Calculations on free carriers (electrons) in boron carbide (No. 8) with PBEsol on HSE06 bands (remark: Along at least one direction, the mobility isn't converged; The power factor isn't converged with the carriers' mesh of wavevectors) yield an effective density of states (300 K) of 5.0 ×10¹⁹ per cm³, a calculated Seebeck coefficient S at room temperature and 1 × 10¹⁸ cm⁻³ of -530 μV/K, a modelled peak thermoelectric power factor at room temperature of 97 μW/(cm K²), an electronic contribution to the dielectric constant of 6.40, an εs of 7.6 and a high-energy cut-off of the phonon spectrum of 206 meV.